Simulation summary

[PBE] Ag2TeO3 (C2/m): unit cell volume (24 atoms) = 489.5 Å³
[r2SCAN] Ni31Ga (I4/mmm): unit cell volume = 677.8 Å³, number of atoms in the cell = 64